Simulation summary

Task: estimate the r2SCAN+rVV10 result for ordered In2Se2.5S0.5 [C2/m].
Answer: color coordinate L* 63, CIELAB a* 0.00, b* (CIELAB color) -5 and CIELAB chroma 5

Q: What does r²SCAN give for C15 PrFe2?
A: The color coordinate L* is 81, the CIELAB a* is 4, the b* (CIELAB color) is 4 and the CIELAB chroma is 6.

Q: What does r²SCAN give for Ba2AuZn3Ga4 [P-4m2]?
A: The color coordinate L* is 79, the CIELAB a* is 2, the b* (CIELAB color) is 3 and the CIELAB chroma is 3.

Task: estimate the r²SCAN result for ScAuZn11 [C2/m].
Answer: color coordinate L* 82, CIELAB a* 3, b* (CIELAB color) -4 and CIELAB chroma 5

Q: What does r²SCAN give for Ca3Zn4Ge2 [C2/m]?
A: The color coordinate L* is 81, the CIELAB a* is -1, the b* (CIELAB color) is 6 and the CIELAB chroma is 6.

Task: estimate the r²SCAN result for UTcNi2 [P4/mmm].
Answer: color coordinate L* 80, CIELAB a* 2, b* (CIELAB color) -5 and CIELAB chroma 6

Q: What does r²SCAN give for CuAuO2 [I4122]?
A: The color coordinate L* is 53, the CIELAB a* is -7, the b* (CIELAB color) is -10 and the CIELAB chroma is 12.

Q: What does r²SCAN give for Hf3TaAl2C2 [P3m1]?
A: The color coordinate L* is 72, the CIELAB a* is 3, the b* (CIELAB color) is 0.00 and the CIELAB chroma is 3.

Q: What does r²SCAN give for Y3Rh2Ir [P-3m1]?
A: The color coordinate L* is 75, the CIELAB a* is 5, the b* (CIELAB color) is 19 and the CIELAB chroma is 20.

Q: What does r²SCAN give for MgPd2Sn [Fm-3m]?
A: The color coordinate L* is 65, the CIELAB a* is 43, the b* (CIELAB color) is 5 and the CIELAB chroma is 43.

Task: estimate the r²SCAN result for SrCu4Si2 [Cmmm].
Answer: color coordinate L* 76, CIELAB a* 3, b* (CIELAB color) 6 and CIELAB chroma 7

Q: What does r²SCAN give for CaAu4Al3 [P4/mmm]?
A: The color coordinate L* is 90, the CIELAB a* is -2, the b* (CIELAB color) is 5 and the CIELAB chroma is 5.